First-principles data

* K₄Li₄Te₃S (space group I4mm, No. 107): DFT (PBEsol) birefringence (extraordinary less ordinary index) -0.067
* NaLiN₂O₆ (space group R3̄, No. 148): DFT (PBEsol) birefringence (extraordinary less ordinary index) -0.260
* LiI (space group Fm3̄m, No. 225): DFT-LDA birefringence (extraordinary less ordinary index) 0.000